First-principles data

r2SCAN run on AlH3 (aluminum trihydride) (Fd-3m) finished: conventional cell volume (64 atoms) = 729.2 Å³
r2SCAN run on CsNO2 (caesium nitrite) (C2) finished: conventional cell volume (8 atoms) = 198.8 Å³, volume per atom = 24.85 Å³
MACE-MPA-0 (machine-learned potential) run on YAuSi (P63mc) finished: conventional cell volume (6 atoms) = 123.6 Å³, volume per atom = 20.60 Å³
HSE06 run on CuPdIn (C2/m) finished: conventional cell volume = 191.8 Å³, number of atoms in the cell = 12
HSE06 run on Ga2Al2As3Sb (C2) finished: conventional cell volume = 390.2 Å³, number of formula units Z = 2, volume per atom = 24.39 Å³
optPBE-vdW run on CsNa2Au3Bi2 (R-3m) (remark: doubtful: it relaxed to a cell whose proportions differ from the given one's by over 8%) finished: conventional cell volume (hexagonal axes, 24 atoms) = 730.7 Å³
SevenNet-l3i5 (machine-learned potential) run on Zr2TiPdNi3P4 (Pm) finished: conventional cell volume (11 atoms) = 162.7 Å³
r2SCAN run on La2Zn7Al (P-4m2) finished: conventional cell volume = 195.2 Å³, number of atoms in the cell = 10
PBE run on TaAl5 (R-3c) finished: conventional cell volume (hexagonal axes, 36 atoms) = 587.2 Å³
LDA run on Ag (metallic silver) (Fm-3m) finished: conventional cell volume = 64.40 Å³, number of atoms in the cell = 4, volume per atom = 16.10 Å³
r2SCAN+rVV10 run on CuCdSi3As5 (Cc) finished: conventional cell volume = 866.0 Å³, number of formula units Z = 4
r2SCAN run on Zr3Sc3Ru2Rh4 (I4/mmm) finished: conventional cell volume = 408.7 Å³, number of atoms in the cell = 24
r2SCAN run on Zr3Pd2NiAl3 (P-62m) finished: conventional cell volume = 153.6 Å³, number of atoms in the cell = 9
r2SCAN+rVV10 run on Cs5Bi4 (C2/m) finished: conventional cell volume (Z = 2) = 852.8 Å³
vdW-DF3-opt1 run on Se (elemental selenium) (Cmcm) finished: conventional cell volume (8 atoms) = 224.9 Å³
AM05 run on PdNiGe (P4/nmm) finished: conventional cell volume = 79.55 Å³, number of formula units Z = 2
PET-OMat-S (machine-learned potential) run on Zr2Se (P6_3/mmc) finished: conventional cell volume = 132.2 Å³, number of atoms in the cell = 6
r2SCAN run on CaLaNi (Cmcm) finished: conventional cell volume (Z = 4) = 353.9 Å³
PET-OMAD-S (machine-learned potential) run on Ga7P3As3Sb (Imm2) finished: conventional cell volume = 623.9 Å³, number of atoms in the cell = 28
PET-OMAD-S (machine-learned potential) run on ZrS2 (P21/m) finished: conventional cell volume = 117.1 Å³, number of atoms in the cell = 6
MACE-MPA-0 (machine-learned potential) run on TiAlO3 (R3c) finished: conventional cell volume (hexagonal axes) = 288.6 Å³, number of atoms in the cell = 30
PBEsol run on CdTiTeO6 (P312) finished: conventional cell volume = 110.5 Å³, number of atoms in the cell = 9
PET-OMat-S (machine-learned potential) run on ZrGa2 (P6/mmm) finished: conventional cell volume (3 atoms) = 54.34 Å³
PET-OMAD-S (machine-learned potential) run on ZrSi3C2Ge2 (Cmm2) finished: conventional cell volume (16 atoms) = 256.9 Å³
r2SCAN run on La3AlO6 (Cmc21) finished: conventional cell volume (40 atoms) = 620.3 Å³, volume per atom = 15.51 Å³
r2SCAN run on Rb3LaF6 (P-3m1) finished: conventional cell volume (Z = 2) = 413.2 Å³
r2SCAN run on PtSiCSn (Pmm2) finished: conventional cell volume (Z = 2) = 137.5 Å³
PBEsol run on SmPt3Al9 (R32) finished: conventional cell volume (hexagonal axes) = 1367 Å³, number of atoms in the cell = 78
PBE run on delta′-NbN (P63/mmc) finished: conventional cell volume = 42.96 Å³, number of formula units Z = 2, volume per atom = 10.74 Å³
r2SCAN run on SrAcAlO4 (Cmcm) finished: conventional cell volume = 372.1 Å³, number of formula units Z = 4
rev-vdW-DF2 run on TiMo (Pm-3m) finished: conventional cell volume = 31.08 Å³, number of formula units Z = 1, volume per atom = 15.54 Å³
PBE run on InNaO (P4/mmm) finished: conventional cell volume = 52.57 Å³, number of atoms in the cell = 3